Calculated properties

CeCr(PO4)2 in P-3 by r²SCAN+U → V/N 12 Å^3/atom
InBS<sub>3</sub> in Cm by r²SCAN+rVV10 → V/N 22 Å^3/atom
Zr<sub>3</sub>Pt<sub>3</sub>Sb<sub>4</sub> in I-43d by DFT (r2SCAN) → V/N 21 Å^3/atom
Tl3SbS3 in Cm by hybrid DFT (HSE06) → V/N 33 Å^3/atom